Computed values

1. cubic Li₂Pd₃B (P4₃32): PBE+D3 unit cell volume 303.1 Å³, number of atoms in the cell 24